DFT results

Within r2SCAN, CsAgO in I4/mmm is found to have a magnetic moment per atom of 0.0 μ_B/atom.

Within r2SCAN+rVV10, Fm-3m Co2MnGe(100) on Fd-3m LaPt2(100), fit 2 is found to have an interface separation energy of 3.53 J m-2, a closest atomic contact across the interface of 2.57 Å and a Φ(Co2MnGe) − Φ(LaPt2) of 0.322 eV.

BiSbS2O2 in No. 63 was studied in HSE06, where its formation energy from the elements equals -0.7 eV per atom.

Within r2SCAN, GaIn2Au5 in No. 1 is found to have a mean atoms-in-molecules (AIM) basin volume for Au of 21.5 Å³, a mean atoms-in-molecules (AIM) basin volume for In of 17.5 Å³ and a mean atoms-in-molecules (AIM) basin volume for Ga of 14.2 Å³.

Within r2SCAN, CuTiGe2 in No. 129 is found to have a resistivity–mean free path product along the worst axis of 17.6 ×10⁻¹⁶ Ω m².

Within r2SCAN, ZnMn2C in No. 194 is found to have a density of electronic states at εF of 0.35 per eV per atom.

In4Au3MgSr2 in No. 115 was studied in r2SCAN, where its real part of the relative permittivity at 633 nm equals -10 and its imaginary part of the dielectric function at 633 nm equals 15.

Iron substituting for indium (FeIn) in indium phosphide was studied in DD-RSH-CAM, where its (0/−1) CTL above the VBM equals 0.54 eV and its (0/−1) CTL below the CBM equals 0.92 eV. In the lab, InP (F-43m) shows a defect level above the valence band of 0.8 eV (for Fe, acceptor (-/0), substitutional on cation site) and a defect level below the conduction band of 0.65 eV (for Fe, deep acceptor).

Electron carriers in ZnCu2GeTe3S in No. 8 was studied in HSE06 + spin-orbit coupling, where its S (900 K, doping 1e+18 cm⁻³) equals -131 μV/K, its S (900 K, doping 1e+19 cm⁻³) equals -272 μV/K and its S (900 K, doping 1e+20 cm⁻³) equals -157 μV/K.

Within r2SCAN with HSE06 band edges, Pd5B2/ZnTe(110) (remark: this method failed its lab check) is found to have a ΦBn of 1.15 eV and a ΦBp of 0.80 eV.

Within r2SCAN, In3Hf2 in No. 43 is found to have an interband imaginary permittivity ε″ at 3 eV of 17 and an interband imaginary permittivity ε″ at 5 eV of 12.

Within mBEEF, SnFe2Zr in No. 225 is found to have a median of the optical transition energies of 2.740 eV.

Within HSE06, a vacancy of Ti next to interstitial H in rutile TiO2 in P42/mnm (remark: sensitive to the host's soft mode; the host may rearrange around v_Ti–H_i(+1)) is found to have a (+1/−3) CTL above the VBM of 1.02 eV and a (+1/−3) CTL below the CBM of 2.36 eV.

MgCN2 in Pnma was studied in PBEsol, where its average volume per atom equals 10 Å^3/atom.

Within r2SCAN+rVV10, CrCoTe4 in No. 10 is found to have a number of electrons in occupied 5p states per Te atom of 4.2 and a centre of gravity of the occupied Te 5p states with respect to the Fermi energy of -2.95 eV.

Within r2SCAN+rVV10, TiSrBaSe4 in No. 11 is found to have a theoretical direct band gap of 2.04 eV.